Simulation summary

aluminium vanadate (space group Cmcm, #63) / DFT (r2SCAN) / volume of the conventional unit cell: 258.4 Å³ / number of formula units Z: 4
SrIrSn (space group P4/nmm) / SevenNet-l3i5 (machine-learned potential) / unit cell volume: 161.0 Å³ / number of formula units Z: 2